Compound; Symmetry; Method; Result
tetragonal Mg2CdZnS4; P-4m2; r2SCAN; "unit-cell volume 180.1 Å³; number of formula units Z 1; volume per atom 22.51 Å³"
cubic Pd7Sb; Fm-3m; GFN1-xTB (tight binding); "unit-cell volume 479.8 Å³; number of atoms in the cell 32; volume per atom 14.99 Å³"
CoNi2CuPt; C2; PET-OMat-S (machine-learned potential); "unit-cell volume 241.3 Å³; number of atoms in the cell 20"
orthorhombic ZnGeP2; C222; LDA; "unit-cell volume 153.3 Å³; number of atoms in the cell 8"
Cu3In3SeS5; P31m; SOGGA; "unit-cell volume 252.9 Å³; number of atoms in the cell 12"
trigonal Ga2B4As3Bi3; P3m1; r2SCAN; unit-cell volume (Z = 1) 242.7 Å³
trigonal B3PAsSb; P3m1; PET-OMAD-S (machine-learned potential); "unit-cell volume 85.59 Å³; number of atoms in the cell 6; volume per atom 14.26 Å³"
monoclinic Zr3VN; C2/m; PET-OMat-S (machine-learned potential); "unit-cell volume 356.2 Å³; number of formula units Z 4"
triclinic Cu2Ge2MoTe5; P-1; r2SCAN+rVV10; "unit-cell volume (80 atoms) 2068 Å³; volume per atom 25.85 Å³"
hexagonal BaCuSb; P-6m2; rSCAN; "unit-cell volume 87.69 Å³; number of formula units Z 1; volume per atom 29.23 Å³"
hexagonal Ta2Mn3Si; P63/mmc; r2SCAN; "unit-cell volume 161.8 Å³; number of formula units Z 2"
tetragonal Ac2Hg2TlGa5; P-4m2; PBEsol; "unit-cell volume 230.2 Å³; number of formula units Z 1"
IrPt4Ag3; P3m1; PBEsol; "unit-cell volume 123.3 Å³; number of atoms in the cell 8"
triclinic Li3NiCoO5; P-1; r2SCAN+U; unit-cell volume (20 atoms) 159.0 Å³
monoclinic V2Mo3O12; C2/c; r2SCAN+U; "unit-cell volume 1177 Å³; number of atoms in the cell 68"
trigonal TaNbPt4; P-3m1; r2SCAN; "unit-cell volume (12 atoms) 197.6 Å³; volume per atom 16.46 Å³"